First-principles data

PBE gives ullmannite-type IrSbSe (P213) an average volume per atom of 20 Å^3/atom.